Calculated properties

With r²SCAN, we obtain for Ag3In3SnS8 in R-3m a cell volume V (hexagonal axes, 45 atoms) of 949.9 Å³.

With PBEsol, we obtain for NiHfSi4 in #13 a cell volume V (12 atoms) of 175.3 Å³.

Calculations on Zn11ZrMg in #12 with r²SCAN yield a cell volume V (Z = 2) of 391.8 Å³ and a volume per atom of 15.07 Å³.

With MACE-MPA-0 (machine-learned potential), we obtain for NbLaSr2O6 in #123 a cell volume V (10 atoms) of 165.3 Å³.

With r²SCAN+U, we obtain for V4MnK2O12 in #14 a cell volume V (Z = 2) of 612.6 Å³.

With PBEsol, we obtain for In6GaP4As3 in R3m a cell volume V (hexagonal axes) of 1084 Å³ and a number of atoms in the cell of 42.

Calculations on Al2NiNb in #119 with PBEsol yield a cell volume V (8 atoms) of 115.2 Å³ and a volume per atom of 14.40 Å³.

Calculations on YLa2 in #166 with r²SCAN yield a cell volume V (hexagonal axes, Z = 3) of 329.8 Å³.

With r²SCAN, we obtain for SiGe3 in #8 a cell volume V of 367.8 Å³, a number of formula units Z of 4 and a volume per atom of 22.98 Å³.

With vdW-DF-cx, we obtain for B4C2Sn in #160 a cell volume V (hexagonal axes) of 199.2 Å³, a number of atoms in the cell of 21 and a volume per atom of 9.485 Å³.

Calculations on Tc2WTi in #225 with r²SCAN yield a cell volume V (Z = 4) of 238.4 Å³.

With PBEsol, we obtain for Sr2Ba2P2O in #139 a cell volume V (Z = 2) of 385.4 Å³.

Calculations on PbSr5Te6 in #162 with PBEsol yield a cell volume V (Z = 1) of 435.3 Å³.

With PET-OMat-S (machine-learned potential), we obtain for AlGaNP in #26 a cell volume V (Z = 2) of 123.2 Å³.

With LDA, we obtain for Si2GeSn in #25 a cell volume V of 93.50 Å³, a number of atoms in the cell of 4 and a volume per atom of 23.37 Å³.

With r²SCAN+rVV10, we obtain for Ca2C3 in #12 a cell volume V (10 atoms) of 144.3 Å³.

With r²SCAN+D3(BJ), we obtain for Zr4O4TeS3 in #107 a cell volume V (Z = 2) of 400.5 Å³ and a volume per atom of 16.69 Å³.

Calculations on C6H11N15O6 in #2 with r²SCAN+rVV10 yield a cell volume V of 720.5 Å³ and a number of atoms in the cell of 76.

With r²SCAN, we obtain for Sc4C2SbAs in #38 a cell volume V of 276.5 Å³, a number of formula units Z of 2 and a volume per atom of 17.28 Å³.

Calculations on MoVGe4 in #12 with r²SCAN+SOC yield a cell volume V (12 atoms) of 177.2 Å³ and a volume per atom of 14.77 Å³.

With PBE+D3(BJ), we obtain for PNbS4 in #82 a cell volume V of 281.2 Å³ and a number of formula units Z of 2.

With PBEsol, we obtain for HfAu in #129 a cell volume V of 75.82 Å³ and a number of formula units Z of 2.

Calculations on SnInCu in #216 with PET-OMAD-S (machine-learned potential) yield a cell volume V of 251.8 Å³, a number of formula units Z of 4 and a volume per atom of 20.98 Å³.

With PBEsol, we obtain for TiMnO3-II (remark: not the ground state) a cell volume V (hexagonal axes) of 315.3 Å³ and a number of formula units Z of 6.